Calculated properties

r²SCAN+rVV10 run on Sn5Po6 (C2/m) finished: calculated VBM–CBM gap = 0.00 eV